MgY₂Te₄ (P-6m2, No. 187) | LDA | unit cell volume: 266.8 Å³ | number of atoms in the cell: 7